DFT-r2SCAN run on HfSrTeO6 (P-31c, #163) finished: mean on site force constant (Sr) = 93 N/m, mean on site force constant (Hf) = 394 N/m, mean on site force constant (Te) = 756 N/m, mean on site force constant (O) = 227 N/m
DFT-r2SCAN run on double perovskite OsLa2LiO6 finished: mean on site force constant (Li) = 48 N/m, mean on site force constant (La) = 169 N/m, mean on site force constant (Os) = 647 N/m, mean on site force constant (O) = 178 N/m
DFT-r2SCAN run on BaCuO4 (P-1, #2) finished: mean on site force constant (Ba) = 93 N/m, mean on site force constant (Cu) = 409 N/m, mean on site force constant (O) = 233 N/m
DFT-r2SCAN run on Cr4SnSe8 (R-3m) finished: mean on site force constant (Cr) = 125 N/m, mean on site force constant (Sn) = 64 N/m, mean on site force constant (Se) = 98 N/m